Calculated properties

Na<sub>3</sub>MnIn<sub>3</sub>S<sub>8</sub> [R-3m]; r2SCAN meta-GGA; magnitude of the Mn quadrupole coupling constant 3.14 MHz; highest nuclear quadrupole resonance frequency of manganese 0.942 MHz; In-site V<sub>zz</sub> 2.83 ×10²¹ V/m²; In-site field-gradient asymmetry parameter 0.03; magnitude of the In quadrupole coupling constant 52.8 MHz; highest nuclear quadrupole resonance frequency of indium 8.80 MHz
Cu8Ga2Si [C2/m]; r2SCAN meta-GGA; ε′(633 nm) -11; imaginary part of the dielectric function at 633 nm 12
Nb4Al2CN [P-3m1]; r2SCAN meta-GGA; bare conduction-electron plasma energy E<sub>p</sub> 3.66 eV; smallest eigenvalue of the unscreened plasma frequency tensor 1.66 eV; solar-weighted absorptance of an optically thick sample 47 %; visible light transmittance of a 10 nm film 25 %; mean imaginary part of the interband dielectric function from 800 to 2500 nm 27
P42/mnm CoF2(110) on Pmn21 Cu2HgSiS4(110); r2SCAN+rVV10 with HSE06 band edges; valence band offset E<sub>v</sub>(CoF<sub>2</sub>) − E<sub>v</sub>(Cu<sub>2</sub>HgSiS<sub>4</sub>) -1.78 eV; conduction band offset E<sub>c</sub>(CoF<sub>2</sub>) − E<sub>c</sub>(Cu<sub>2</sub>HgSiS<sub>4</sub>) 1.54 eV